{"formula": "Cs3AuI2", "sg": "Immm", "xc": "r2SCAN + SOC", "r2SCAN band gap with spin-orbit coupling [eV]": 3.55}